With DFT-r2SCAN, we obtain for AlCoZr (Pnma) an energy above the hull (EAH) of 43 meV per atom, a cohesive energy per atom of 5.15 eV atom⁻¹, a D(EF) of 0.65 per eV per atom, a bare electronic specific heat coefficient γ of 4.62 mJ/(mol K²) and a calculated density of 6.29 g/cm^3.
Calculations on PdRhYLa (F4̄3m) with DFT-r2SCAN yield an energy above the hull (EAH) of 94 meV per atom, a cohesive energy per atom of 5.17 eV atom⁻¹, a D(EF) of 0.51 per eV per atom, a bare electronic specific heat coefficient γ of 4.84 mJ/(mol K²) and a calculated density of 8.15 g/cm^3.
With r2SCAN+rVV10, we obtain for Bi₄As₃Se (Pm) an energy above the hull (EAH) of 58 meV per atom, a cohesive energy per atom of 2.83 eV atom⁻¹, a D(EF) of 0.36 per eV per atom, a bare electronic specific heat coefficient γ of 6.80 mJ/(mol K²), a calculated density of 8.55 g/cm^3 and a formation energy per atom including spin-orbit coupling of -0.029 eV atom⁻¹.
Calculations on InNbSb (Fddd) with DFT-r2SCAN yield an energy above the hull (EAH) of 112 meV per atom, a cohesive energy per atom of 3.96 eV atom⁻¹, a D(EF) of 0.48 per eV per atom, a bare electronic specific heat coefficient γ of 3.42 mJ/(mol K²), a calculated density of 8.12 g/cm^3 and a formation energy per atom including spin-orbit coupling of -0.168 eV atom⁻¹.
With DFT-r2SCAN, we obtain for ZnRhW (P4/nmm) an energy above the hull (EAH) of 99 meV per atom, a cohesive energy per atom of 5.18 eV atom⁻¹, a D(EF) of 0.30 per eV per atom, a bare electronic specific heat coefficient γ of 2.10 mJ/(mol K²), a calculated density of 13.6 g/cm^3 and a formation energy per atom including spin-orbit coupling of -0.214 eV atom⁻¹.
Calculations on Li₂FrTe₂ (P4/nmm) with r2SCAN+rVV10 yield an energy above the hull (EAH) of 57 meV per atom, a D(EF) of 0.11 per eV per atom, a bare electronic specific heat coefficient γ of 1.35 mJ/(mol K²), a calculated density of 5.46 g/cm^3 and a formation energy per atom including spin-orbit coupling of -1.063 eV atom⁻¹.
Calculations on PtMo₃V₄ (P4/mmm) with DFT-r2SCAN yield an energy above the hull (EAH) of 33 meV per atom, a cohesive energy per atom of 5.42 eV atom⁻¹, a D(EF) of 0.65 per eV per atom, a bare electronic specific heat coefficient γ of 12.32 mJ/(mol K²), a calculated density of 10.02 g/cm^3 and a formation energy per atom including spin-orbit coupling of -0.271 eV atom⁻¹.
Calculations on Ca2MgRh3 (P63/mmc) with DFT-r2SCAN yield an energy above the hull (EAH) of 5 meV per atom, a cohesive energy per atom of 4.13 eV atom⁻¹, a D(EF) of 0.51 per eV per atom, a bare electronic specific heat coefficient γ of 7.26 mJ/(mol K²) and a calculated density of 6.18 g/cm^3.
Calculations on Zn₄AgPt₁₅ (P4/mmm) with DFT-r2SCAN yield an energy above the hull (EAH) of 14 meV per atom, a cohesive energy per atom of 4.99 eV atom⁻¹, a D(EF) of 0.82 per eV per atom, a bare electronic specific heat coefficient γ of 38.8 mJ/(mol K²), a calculated density of 18.31 g/cm^3 and a formation energy per atom including spin-orbit coupling of -0.268 eV atom⁻¹.
Calculations on Cu₄NaF₈ (C2/m) with DFT-r2SCAN yield an energy above the hull (EAH) of 95 meV per atom, a cohesive energy per atom of 3.68 eV atom⁻¹, a D(EF) of 0.93 per eV per atom, a bare electronic specific heat coefficient γ of 28.5 mJ/(mol K²) and a calculated density of 3.85 g/cm^3.
With r2SCAN+rVV10, we obtain for BiInCa₂Sb (P2₁/m) an energy above the hull (EAH) of 32 meV per atom, a cohesive energy per atom of 3.32 eV atom⁻¹, a D(EF) of 0.18 per eV per atom, a bare electronic specific heat coefficient γ of 2.05 mJ/(mol K²), a calculated density of 5.70 g/cm^3 and a formation energy per atom including spin-orbit coupling of -0.833 eV atom⁻¹.
With r2SCAN+rVV10, we obtain for NiNSe (P2₁/c) an energy above the hull (EAH) of 130 meV per atom, a cohesive energy per atom of 4.26 eV atom⁻¹, a D(EF) of 0.41 per eV per atom, a bare electronic specific heat coefficient γ of 2.91 mJ/(mol K²) and a calculated density of 4.85 g/cm^3.